Computed values

## AlZn₃ (No. 221)
PBEsol results
lowest zone-centre optic mode frequency (negative when imaginary): 108.5 cm⁻¹
electron-phonon coupling constant λ: 0.493
electron mean free path λ (300 K): 14.36 nm